Computed values

## RuBi2FeO6 (No. 12)
LDA+U results
remark: another spin order may be lower
net moment: 5.05 μB/formula unit

## Rb2VWO6 (No. 123)
PBE+U results
net magnetic moment: 0.00 μB/formula unit

## AgAuBr4 (No. 140)
rev-vdW-DF2 results
magnetic moment: 0.00 μB per formula unit

## HfS2I2 (C2/m)
r2SCAN+D4 results
net magnetic moment: 0.00 μB/formula unit

## PtNi4In (No. 187)
MS-B86bl results
remark: another spin order may be lower
total spin moment per formula unit: 1.01 μB

## CoFe (No. 166)
PBE results
magnetic moment: 4.15 μB per formula unit

## BeFe2Si (No. 225)
HSE06 results
total spin moment: 1.36 μB per formula unit

## PtTiS4 (No. 164)
r2SCAN+D4 results
net magnetic moment: 0.00 μB/formula unit

## CaMnTeO6 (P-31c)
r2SCAN+U results
total magnetic moment: 0.00 μB per formula unit

## Sr3WO6 (tristrontium tungstate) (No. 148)
r2SCAN results
total magnetic moment: 0.00 μB per formula unit

## EuAgTeF (No. 129)
mBEEF results
remark: another spin order may be lower
total magnetic moment: 7.0 μB per formula unit

## Na3Mg2NpSe6 (No. 12)
r2SCAN results
total spin moment: 0.00 μB/formula unit

## Heusler Ni2MnSn
AM05 results
net moment: 3.99 μB/formula unit

## ZrTaC2 (R-3m)
r2SCAN results
magnetic moment per formula unit: 0.00 μB

## Ca2Fe10O17 (No. 150)
r2SCAN+U results
total magnetic moment: 0.00 μB per formula unit

## Ta2HgC (No. 194)
r2SCAN+rVV10 results
total magnetic moment: 0.00 μB per formula unit

## FeCo3 (P4/mmm)
r2SCAN results
total spin moment per formula unit: 8.65 μB

## TaReSSe3 (No. 156)
LDA results
total magnetic moment per formula unit: 0.00 μB

## Sr5Zn2Sn (No. 140)
r2SCAN results
net magnetic moment: 0.75 μB/formula unit

## Ni3RuSi4 (No. 146)
r2SCAN results
total magnetic moment: 0.00 μB per formula unit

## BiAlGeO6 (No. 149)
r2SCAN+rVV10 results
total magnetic moment: 0.00 μB/formula unit

## RbFeSn3O8 (No. 8)
r2SCAN results
total magnetic moment: 0.00 μB per formula unit

## Ca2Y6BiSe7 (Fm-3m)
r2SCAN results
total spin moment: 0.00 μB per formula unit

## CaLa2SnN (P4/mmm)
r2SCAN results
net moment: 0.00 μB/formula unit

## La2W3O12 (lanthanum(III) tungstate) (No. 60)
r2SCAN results
total magnetic moment: 0.00 μB/formula unit

## Al4Sb2O9 (No. 148)
r2SCAN results
net moment: 0.00 μB/formula unit

## Ni6(P3O10)(P2O7)2 (No. 11)
r2SCAN+U results
magnetic moment per formula unit: 11.95 μB

## Ti9N (No. 164)
r2SCAN results
total magnetic moment: 0.21 μB per formula unit

## NO3Cl (P212121)
r2SCAN+D4 results
magnetic moment: 0.00 μB per formula unit

## B11 TiAu (P4/nmm)
r2SCAN results
magnetic moment: 0.00 μB per formula unit

## α-hafnium nitride iodide
rev-vdW-DF2 results
magnetic moment: 0.00 μB/formula unit

## B2 PtAl
PBE results
magnetic moment: 0.00 μB per formula unit